{"formula": "Zn2NiCuGe", "sg": "P2/m", "xc": "HSE", "unit cell volume [Å³]": 141.9, "number of formula units Z": 2}
{"formula": "Pb2VO8Se2Cl", "sg": "P21", "xc": "HSE", "cell volume [Å³]": 458.4, "number of atoms in the cell": 28}
{"formula": "MgPbCs2Te4", "sg": "I-42m", "xc": "r2SCAN+rVV10", "conventional cell volume [Å³]": 625.9, "number of atoms in the cell": 16}
{"formula": "ZnCaO2", "sg": "P-4m2", "xc": "r2SCAN+rVV10", "unit cell volume (4 atoms) [Å³]": 50.70}